Task: estimate the PBEsol+SOC result for DyAu2In (Fm-3m) (remark: other calculations of this phase find no net moment).
Answer: magnetic moment 4.63 μB/formula unit